formula; symmetry; method; remark; result
As4Sb2STe8; C2/m; r²SCAN+rVV10; -; "unit-cell volume 868.1 Å³; number of formula units Z 2"
Pb₃SSeTe; #156; DFT (LDA); -; "volume of the conventional unit cell 168.3 Å³; number of formula units Z 1; volume per atom 28.04 Å³"
Ni₂AuCuIn₈; #89; HSE12+SOC; -; volume of the conventional unit cell (Z = 1) 235.8 Å³
CoIrAl6; Cm; DFT-PBEsol; -; "cell volume V 235.8 Å³; number of atoms in the cell 16"
stannite Ag2CdGeSe4; I-42m; PET-OMAD-S (machine-learned potential); -; "cell volume V 411.0 Å³; number of formula units Z 2; volume per atom 25.69 Å³"
Ti₃VN₄; #65; MACE-MPA-0 (machine-learned potential); -; "unit-cell volume (16 atoms) 147.7 Å³; volume per atom 9.234 Å³"
AlB₂P₃; #156; DFT-PBEsol; -; volume of the conventional unit cell (12 atoms) 170.1 Å³
VWC2; Imm2; PET-OMat-S (machine-learned potential); -; conventional cell volume (Z = 2) 79.11 Å³
α-PbO2-type tin dioxide; #60; SevenNet-l3i5 (machine-learned potential); -; unit-cell volume (Z = 4) 148.6 Å³
antimony tetroxide; #136; MACE-MPA-0 (machine-learned potential); -; "cell volume V 83.37 Å³; number of atoms in the cell 6; volume per atom 13.90 Å³"
Sc₃Zr₅Si₃P₅S₃₂Cl₂; #1; r²SCAN+rVV10; -; "volume of the conventional unit cell 1136 Å³; number of atoms in the cell 50"
Ca4Cu; Cmcm; DFT-r2SCAN; -; "unit cell volume 707.4 Å³; number of atoms in the cell 20; volume per atom 35.37 Å³"
chromium(II) orthosilicate; #70; HSEsol; -; volume of the unit cell (56 atoms) 601.4 Å³
Sc4RuPd2Zn; R-3m; DFT-r2SCAN; -; "unit cell volume (hexagonal axes) 422.3 Å³; number of atoms in the cell 24"
MoRuSi; #62; DFT-r2SCAN; -; "unit cell volume 167.2 Å³; number of formula units Z 4; volume per atom 13.93 Å³"
rhombohedral BaTiO3; R3m; PBEsol+U; doubtful; "unit-cell volume (hexagonal axes) 194.3 Å³; number of formula units Z 3; volume per atom 12.96 Å³"
Nd₃N₂Cl; #194; vdW-DF3-opt2; -; unit-cell volume (12 atoms) 229.9 Å³
ZrTa5C6; P-3m1; PET-OMat-S (machine-learned potential); -; "volume of the unit cell 137.8 Å³; number of atoms in the cell 12; volume per atom 11.48 Å³"
SrLaAg₂Ga₂; #164; r²SCAN+D3(BJ)-ATM; -; "cell volume V (Z = 1) 148.5 Å³; volume per atom 24.75 Å³"
Ag2HgSiSe4; Pmn21; DFT-r2SCAN; -; "unit-cell volume 412.8 Å³; number of atoms in the cell 16"
zinc-blende ZnTe; -; DFT-r2SCAN; -; volume of the unit cell (Z = 4) 229.6 Å³
Ba2LuFe3O8; P4/mmm; r²SCAN+U; -; "unit cell volume (Z = 1) 180.3 Å³; volume per atom 12.88 Å³"
ZrTaNb₂Co₂; #42; DFT-r2SCAN; -; volume of the conventional unit cell (24 atoms) 383.0 Å³
TaReS₂Se₂; #187; rev-vdW-DF2; -; cell volume (Z = 1) 116.0 Å³